compound	space group	theory	result
CuPd4La	Cmmm, orthorhombic	r2SCAN meta-GGA	E_above_hull 0.0 meV per atom; cohesive energy (E_coh) 4.64 eV/atom; density of states at the Fermi level 0.41 per eV per atom; γ_band 5.82 mJ/(mol K²); mass per unit volume 9.78 g/cm3
Fe7Ta2	Fmmm, orthorhombic	r2SCAN meta-GGA	E_above_hull 23 meV per atom; cohesive energy (E_coh) 5.43 eV/atom; density of states at the Fermi level 0.49 per eV per atom; γ_band 10.53 mJ/(mol K²); mass per unit volume 10.77 g/cm3; formation energy E_f calculated with spin–orbit coupling (SOC) -0.037 eV/atom